Simulation summary

Crystal & Space group & Case & Method & Remark & Result \\
\hline
Rh3Co13 & Cmm2 & - & MACE-MPA-0 (machine-learned potential) & - & average volume per atom 11.7 Å3/atom \\
Mg-Zn compound Mg5Zn & No. 123 & neutral vacancy on the Mg sublattice (VMg) (site 2 of 3), 54-atom cell, Zn-rich & PBEsol & doubtful & formation energy E_f 0.94 eV \\
Sc-Ag-Zn compound ScAg2Zn2 & No. 8 & - & r2SCAN & - & shear modulus 29.6 GPa; E-modulus 80.6 GPa; transverse contraction ratio 0.36; D_calc 7.79 g/cc; incompressibility K 96.9 GPa; universal elastic anisotropy index 4.6 \\
potassium lead zinc chloride K2PbZnCl6 & No. 148 & - & r2SCAN+rVV10 & - & ab-plane effective electron mass 0.49 mₑ; effective electron mass in the c direction 0.52 mₑ \\
rubidium molybdenum selenide RbMo3Se3 & No. 176 & - & HSE06+SOC & - & S_undoped(300 K) -1 μV/K; S_undoped(600 K) -3 μV/K; S_undoped(900 K) -4 μV/K \\
Ti4HfC2N3 & No. 160 & - & rev-vdW-DF2 & - & density of states within about 0.4 eV of the Fermi energy 0.338 states/eV per atom \\
calcium palladium ruthenium germanide CaPdRuGe2 & No. 119 & Cu-for-Pd substitution (CuPd), 1 in 5 & HSE06 & - & substitutional energy 1.60 eV \\
rocksaline WMgN2 & - & - & r2SCAN & - & net spin moment 0.00 μB per atom \\
ordered Ta0.5Nb1.5Ga & No. 65 & - & r2SCAN & - & plasma energy 3.72 eV; root-mean-square Fermi velocity 4.19 ×10⁵ m/s; ρ·λ 15.8 ×10⁻¹⁶ Ω m²; minimum plasma energy ħω_p 3.35 eV; ωp,max 4.16 eV; ρλ along the most favorable axis 13.3 ×10⁻¹⁶ Ω m² \\
Ni-Rh-Ga compound Ni4Rh4Ga & No. 139 & - & r2SCAN & - & resistivity–mean free path product along the worst axis 9.06 ×10⁻¹⁶ Ω m²; transport spin polarisation 41 % \\
lanthanum gallium oxide LaGaO3 & No. 140 & p-type carriers & r2SCAN+SOC & - & Seebeck coefficient at 300 K and a carrier concentration of 1e+18 cm⁻³ 561 μV/K; Seebeck coefficient at 300 K and a carrier concentration of 1e+19 cm⁻³ 367 μV/K; Seebeck coefficient at 300 K and a carrier concentration of 1e+20 cm⁻³ 206 μV/K; Seebeck coefficient at 300 K and a carrier concentration of 1e+21 cm⁻³ 161 μV/K \\
cesium bismuth zinc selenide Cs2Bi2ZnSe5 & No. 62 & - & r2SCAN+rVV10 & - & energy above hull (E_hull) 0.0 meV/atom; crystal binding energy relative to isolated atoms 3.11 eV atom⁻¹; D_calc 5.83 g/cc; formation enthalpy with spin-orbit coupling -0.862 eV atom⁻¹ \\
barium silver arsenide BaAgAs2 & No. 63 & - & r2SCAN+rVV10 & - & nearest-neighbour spacing d(As–As) 2.60 angstrom; nearest-neighbour bond length d(Ag–As) 2.64 angstrom; nearest-neighbour bond length d(Ba–As) 3.39 angstrom \\
marcasite-type OsTe2 & - & - & r2SCAN & - & ΔE(VB1–VB2) 0.44 eV \\
BaZr4(PO4)6 & R-3 & - & r2SCAN & - & mean force-constant self-term for Ba 84 N/m; mean force-constant self-term for Zr 398 N/m; mean force-constant self-term for P 1015 N/m; mean force-constant self-term for O 348 N/m \\
C30H46 & No. 2 & - & r2SCAN+rVV10 shifted to the HSE06 gap & - & refractive index at 589 nm in a direction 36° from the a axis 1.62; refractive index at 589 nm in a direction 40° from the b axis 1.71; n at 589 nm along the indicatrix axis 23° from the crystallographic c axis 1.74 \\